First-principles data

r2SCAN+rVV10 predicts that NiWSe₄ (space group P2/c, No. 13) (+1.5% [100] uniaxial strain) has a volume per atom of 19 Å3/atom. TASK predicts that Hf₄Fe₃Ir (space group P4/mmm, No. 123) (remark: doubtful) has a spin polarisation near the Fermi level of -25.29 %. phonons alone in r2SCAN, at 300 K gives Zr2Be2C3 (space group R-3m) an electron MFP at 300 K from r²SCAN of 21.0 nm. r2SCAN meta-GGA gives SrLaIr2Ge4 (space group Amm2) an unscreened plasma energy of the conduction electrons of 4.32 eV, a smallest eigenvalue of the unscreened plasma frequency tensor of 2.43 eV, a lowest plasmon energy ħω_pl of 15.20 eV, a plasmonic FOM (−Re ε/Im ε) at 633 nm of 0.18, a total solar absorptance of an opaque surface of 45 % and a light transmittance τv of a 10 nm layer of 36 %. r2SCAN meta-GGA gives Cu₄InGe (space group F4̄3m, No. 216) a shear modulus μ of 39.2 GPa, a Young's modulus of elasticity of 106 GPa, a Poisson's ratio (μ) of 0.35, a ρ of 8.61 g cm⁻³, a K of 118 GPa and a universal anisotropy index (5G_V/GR + KV/KR − 6) of 0.64. HSE06 hybrid DFT predicts that a PbCuF₄(010) slab (space group C2/m, No. 12) (11.5 Å thick film) has a surface IP of 8.7 eV. r2SCAN meta-GGA predicts that YHf₃ (space group P6₃/mmc, No. 194) has a reflectance (λ = 450 nm) of 55 %, a reflectance (λ = 550 nm) of 55 %, a reflectance (λ = 633 nm) of 55 % and a reflectance (λ = 650 nm) of 54 %. r2SCAN meta-GGA gives a Ta₂Si(100) slab (space group I4/mcm, No. 140) (top layer a half layer of Si, then Ta) an isotropic surface stress f (tensile positive) of 3.5 N/m. HSE06 hybrid DFT gives the point defect Csᵢ in Cs₂UO₂(P₂O₇) (space group Pmmn, No. 59) (remark: further charges may be stable) a (+/0) CTL above the VBM of 3.47 eV and a (+/0) CTL below the CBM of 0.88 eV. r2SCAN meta-GGA gives Ag₂ZnSiS₄ (space group Pc, No. 7) a volume per atom of 21 Å3/atom. HSE06 + SOC gives the In₀.₃₁₂₅Al₀.₆₈₇₅As₀.₃₇₅P₀.₆₂₅/GaP₀.₁₈₇₅As₀.₈₁₂₅ interface grown on GaAs(001) a conduction band discontinuity ΔEc (positive if higher in GaP0.1875As0.8125) of 0.00857 eV, a valence band discontinuity ΔEv (positive if higher in In₀.₃₁₂₅Al₀.₆₈₇₅As₀.₃₇₅P₀.₆₂₅) of -0.575 eV, a calculated energy gap of In₀.₃₁₂₅Al₀.₆₈₇₅As₀.₃₇₅P₀.₆₂₅ of 2.03 eV and a calculated energy gap of GaP0.1875As0.8125 of 1.46 eV. r2SCAN meta-GGA gives Ca₂PdAs₂ (space group C2/m, No. 12) a plasma frequency of 1.73 eV, an rms Fermi velocity ⟨v_F²⟩^(1/2) of 3.38 ×10⁵ m/s, a ρλ of 69.4 ×10⁻¹⁶ Ω m², a smallest principal plasma frequency of 1.43 eV, a largest principal plasma frequency of 1.94 eV and a resistivity scaling figure of merit ρλ for the best axis of 56.9 ×10⁻¹⁶ Ω m².